ordered Hf0.25Zr0.5Ti0.25S2 [P-42m, #111] | PBE | cell volume V: 242.0 Å³ | number of atoms in the cell: 12 | volume per atom: 20.17 Å³
Co12Li2As7 [P-6, #174] | PBE | cell volume V (21 atoms): 268.4 Å³